First-principles data

According to PBEsol on HSE06 bands, holes in 3R-CuInO<sub>2</sub> (remark: The power factor isn't converged with the carriers' mesh of wavevectors) has a 300 K effective mass for conductivity in the a direction of 1.7 m_e and a m*<sub>cond</sub> (∥ c, 300 K) of 10 m_e.
According to PBEsol on HSE06 bands with spin–orbit coupling, n-type carriers in rhombohedral BaTiO<sub>3</sub> has a 300 K effective mass for conductivity in the a direction of 1.9 m_e and a m*<sub>cond</sub> (∥ c, 300 K) of 1.3 m_e.
According to PBEsol on HSE06 bands with spin–orbit coupling, holes in beta-GaSe (space group P63/mmc) has a 300 K effective mass for conductivity in the a direction of 1.5 m_e and a m*<sub>cond</sub> (∥ c, 300 K) of 0.17 m_e.
According to PBEsol on HSE06 bands, electrons in delafossite LaCuO2 (space group R-3m) (remark: Along at least one direction, the mobility isn't converged; The power factor isn't converged with the carriers' mesh of wavevectors) has a 300 K effective mass for conductivity in the a direction of 0.63 m_e and a m*<sub>cond</sub> (∥ c, 300 K) of 0.94 m_e.